Calculated properties

[r²SCAN+U] monoclinic Ta₇Cu₆LuO₂₂ (space group C2): share of the heat-carrying phonons' scattering that is by four-phonon collisions at 300 K by the Boltzmann equation in r2SCAN+U = 12.2 %
[r²SCAN+U] orthorhombic Rh₂BeO₄ (space group Pnma): share of the heat-carrying phonons' scattering that is by four-phonon collisions at 300 K by the Boltzmann equation in r2SCAN+U = 1.6 %